Computed values

DFT-r2SCAN predicts that Y3Ru (space group Pnma) has a ΔEf of -0.29 eV per atom.

DFT-HSE06 gives Ca₂RuIrGaSi (space group No. 25) a ΔEf of -0.73 eV per atom.

DFT-r2SCAN gives Ca₂Pt₃Ga (space group No. 166) a ΔEf of -1.05 eV per atom.

DFT-r2SCAN predicts that a random solid solution of FeₓZr₁₋ₓPt₃ (x = 0.5) (space group No. 221) has a ΔEf of -0.70 eV per atom.

r2SCAN+rVV10 gives Tl₃Nd₂TbTe₆ (space group No. 12) a ΔEf of -1.25 eV per atom.

r2SCAN+rVV10 predicts that Ag₂MnV₃S₈ (space group No. 198) has a ΔEf of -0.87 eV per atom.

DFT-r2SCAN gives YFe₄Ge₆ (space group No. 121) a ΔEf of -0.12 eV per atom.

r2SCAN+rVV10 predicts that C4H8Br2N4Zn (space group P21/c) has a ΔEf of -0.24 eV per atom.

RPA gives alpha-Mn₃O₄ (after r2SCAN+U structural relaxation) (remark: from α-Mn and O₂ molecules) a ΔEf of -2.06 eV per atom. When it is measured, the formation enthalpy is -2.054 eV/atom (298 K).

r2SCAN+U gives Ba₂CuF₆ (space group No. 64) a ΔEf of -3.46 eV per atom.

DFT-r2SCAN predicts that ScPd₂Sn₂ (space group No. 59) has a ΔEf of -0.72 eV per atom.

DFT-r2SCAN gives BaIr₄Ge₆ (space group No. 121) a ΔEf of -0.41 eV per atom.